At the r²SCAN+rVV10 level, UCa2Rb3S6 in C2/m, no. 12 shows a DOS effective mass md* of the conduction band of 7.8 m_e, an effective density of states for electrons at T = 300 K of 5.4e+20 cm⁻³, a ΔE to next CB (same spin) of 0.00 eV, an energy separation to the opposite-spin conduction band minimum of 0.40 eV, a mdh* of 23 m_e and a valence-band effective DOS at 300 K of 2.8e+21 cm⁻³.
According to r2SCAN meta-GGA, K3O4Cl in Immm, no. 71 has a DOS effective mass md* of the conduction band of 8.5 m_e, an effective density of states for electrons at T = 300 K of 6.2e+20 cm⁻³, a ΔE to next CB (same spin) of 0.00 eV, an energy separation to the opposite-spin conduction band minimum of 3.35 eV, a hole effective mass of 7.3 m_e and a mdh* of 4.7 m_e.
According to r²SCAN+rVV10, C12H8Cl2N2Pb in C2/c, no. 15 has a DOS effective mass md* of the conduction band of 1.7 m_e, an effective density of states for electrons at T = 300 K of 5.8e+19 cm⁻³, an energy separation to the next conduction band of 0.46 eV, a hole effective mass of 4.0 m_e, a mdh* of 5.7 m_e and a valence-band effective DOS at 300 K of 3.4e+20 cm⁻³.
According to r²SCAN+rVV10, C13H16BNO2 in C2/c, no. 15 has a DOS effective mass md* of the conduction band of 3.1 m_e, an effective density of states for electrons at T = 300 K of 1.4e+20 cm⁻³, an energy separation to the next conduction band of 0.16 eV, a hole effective mass of 7.5 m_e, a mdh* of 10 m_e and a valence-band effective DOS at 300 K of 7.9e+20 cm⁻³.
According to r²SCAN+rVV10, SnBa2Te2F2 in P-4m2, no. 115 has a DOS effective mass md* of the conduction band of 1.9 m_e, an effective density of states for electrons at T = 300 K of 6.7e+19 cm⁻³, an energy separation to the next conduction band of 0.00 eV, a hole effective mass of 1.0 m_e, a mdh* of 3.4 m_e and a valence-band effective DOS at 300 K of 1.5e+20 cm⁻³.
According to r2SCAN meta-GGA, CrCo2S4 in Imma, no. 74 has a DOS effective mass md* of the conduction band of 2.0 m_e, an effective density of states for electrons at T = 300 K of 6.9e+19 cm⁻³, a ΔE to next CB (same spin) of 0.00 eV, a hole effective mass of 0.64 m_e, a mdh* of 1.4 m_e and a valence-band effective DOS at 300 K of 4.1e+19 cm⁻³.
According to r2SCAN meta-GGA, BiYSrBaO6 in P222, no. 16 has a DOS effective mass md* of the conduction band of 0.59 m_e, an effective density of states for electrons at T = 300 K of 1.1e+19 cm⁻³, an energy separation to the next conduction band of 0.06 eV, a hole effective mass of 3.3 m_e, a mdh* of 3.6 m_e and a valence-band effective DOS at 300 K of 1.7e+20 cm⁻³.
According to r²SCAN+U, Ce2SeF4 in R-3m has a DOS effective mass md* of the conduction band of 41 m_e, an effective density of states for electrons at T = 300 K of 6.7e+21 cm⁻³, a ΔE to next CB (same spin) of 0.01 eV, a mdh* of 42 m_e, a valence-band effective DOS at 300 K of 6.9e+21 cm⁻³ and a splitting between the top valence band and the next same-spin band of 0.63 eV.